Calculated properties

Q: What does r2SCAN give for Fe3MnTa2 (space group P63/mmc, no. 194)?
A: The plasma frequency is 2.25 eV, the r.m.s. Fermi speed is 1.86 ×10⁵ m/s, the ρλ is 20.2 ×10⁻¹⁶ Ω m², the minimum unscreened plasma frequency is 1.63 eV, the maximum plasma frequency is 2.50 eV and the resistivity × MFP along the best axis is 16.9 ×10⁻¹⁶ Ω m².

Q: What does r2SCAN+rVV10 with HSE06 band edges give for a Mg self-interstitial (Mg_i) in MgCa5Te6 (space group C2/m, no. 12) (remark: further charges may be stable)?
A: The zero-phonon line (ZPL) for hole capture at q = +1 is 1.37 eV, the E_rel (h⁺ capture at q = +1) is 0.86 eV, the avg. phonon energy (h⁺ capture at q = +1) is 21 meV, the lower bound to the Huang-Rhys S factor for hole capture at a centre in charge state +1 is 41.2 and the classical barrier for nonradiative hole capture in charge state +1 is 0.07 eV.

Task: estimate the r2SCAN result for PdV6Ge (space group Pm-3, no. 200).
Answer: unscreened free-electron (Drude) plasma energy 1.96 eV, solar absorptance α_s (opaque) 36 %, luminous transmittance of a 10 nm thick film 15 % and ⟨ε_2^inter⟩ (800–2500 nm) 57

Q: What does r2SCAN+rVV10 give for the (100) surface plane of PbCdRb2 (space group Cmcm, no. 63)?
A: The specific surface energy is 0.26 J m⁻².

Task: estimate the r2SCAN result for Mn9NbHf2 (space group R-3m, no. 166).
Answer: V_zz at the Hf nucleus -4.38 ×10²¹ V/m², EFG asymmetry parameter η at the Hf site 0.52, size of the Hf NMR quadrupolar coupling C_Q 357 MHz, highest ν_NQR(Hf) 74.3 MHz, V_zz at the Nb nucleus -3.47 ×10²¹ V/m² and EFG asymmetry parameter η at the Nb site 0.60

Task: estimate the r2SCAN result for AuLi4NaO4 (space group C2/m, no. 12).
Answer: mean atoms-in-molecules (AIM) basin volume for Na 8.4 Å³, mean atoms-in-molecules (AIM) basin volume for Li 3.0 Å³, mean atoms-in-molecules (AIM) basin volume for Au 22.8 Å³ and mean atoms-in-molecules (AIM) basin volume for O 16.3 Å³

Task: estimate the r2SCAN result for CaBaF2 (space group R-3m, no. 166) (-0.8% uniaxial strain parallel to [11-20]).
Answer: lowest optical-branch frequency at the BZ center (negative for an imaginary mode) 108.9 cm^-1

Task: estimate the r2SCAN result for Mo4V5 (space group I4/mmm, no. 139).
Answer: ε_2^inter(3 eV) 22 and ε_2^inter(5 eV) 15

Task: estimate the r2SCAN+rVV10 result for C10H10Na2O8S2 (space group P21/c, no. 14).
Answer: average volume per atom 10.2 Å³ per atom

Q: What does r2SCAN+rVV10 give for C16H19FO (space group P21, no. 4)?
A: The energy above the convex hull is 132 meV per atom, the atomisation energy per atom is 4.83 eV/atom and the ρ is 1.35 g cm⁻³.

Q: What does MACE-MPA-0 (machine-learned potential) give for Bi2Mg4O (space group I4/mmm, no. 139)?
A: The lowest optical-branch frequency at the BZ center (negative for an imaginary mode) is 54.74 cm^-1.

Q: What does PBEsol give for TiHf3N4 (space group R-3m, no. 166)?
A: The incompressibility is 282 GPa.